First-principles data

| Formula | Symmetry | Case | Method | Remark | Surface energy per unit area [J/m^2] |
|---|---|---|---|---|---|
| Sc2CoGa | P4/mmm | (110)-oriented surface | r2SCAN | - | 1.6 |
| K4Fe2O5 | P21/c | (10-1)-oriented surface | r2SCAN | perhaps lowered by a distortion | 0.5 |
| WRh2Cu | I4/mmm | (100)-oriented surface, d_slab = 3.9 Å | WC | doubtful: it includes the strain energy of another functional's geometry | 2.9 |
| MgZnO2 | P-4m2 | (112) surface | r2SCAN | - | 1.3 |
| Sc4GeS2 | Cmcm | (001)-oriented surface, terminated by half a layer of ScGe over Sc | r2SCAN | - | 1.3 |
| CsRbPdGe2 | Pmma | (001)-oriented surface | r2SCAN+rVV10 | - | 0.2 |
| La4GeSe3 | Pm-3m | (310)-oriented surface | r2SCAN+rVV10 | - | 1.0 |
| Na6Cd2O2(O2)3 | R3m | (0001)-oriented surface | r2SCAN+rVV10 | may be polar | 0.8 |
| inverse perovskite Ba3GeO | Pnma | (121)-oriented surface | r2SCAN+rVV10 | perhaps lowered by a distortion | 0.6 |
| Cu3In | P63/mmc | (0001) surface, 6.4 Å film | PBEsol | - | 1.2 |
| RuNbO4 | P-421m | (100)-oriented surface, d_slab = 9.6 Å | SevenNet-0 (machine-learned potential) | - | 0.9 |
| lead(II) oxide | P212121 | (100)-oriented surface, d_slab = 7.9 Å | HISS | doubtful: it includes the strain energy of another functional's geometry | 0.2 |